At the PET-MAD-S 1.6 (machine-learned potential) level, AgTeCl₂F₄ (space group I4/mmm, no. 139) shows a cell volume of 370.3 Å³, a number of atoms in the cell of 16 and a volume per atom of 23.14 Å³. At the GFN1-xTB (tight binding) level, Pb3SnSe2Te2 (space group R3m) shows a cell volume (hexagonal axes, 24 atoms) of 643.2 Å³. At the r2SCAN+rVV10 level, TaSc₂FeS₆ (space group P3̄1m, no. 162) shows a cell volume of 194.4 Å³, a number of atoms in the cell of 10 and a volume per atom of 19.44 Å³. According to AM05, 2H delafossite copper gallium oxide has a cell volume (8 atoms) of 88.63 Å³.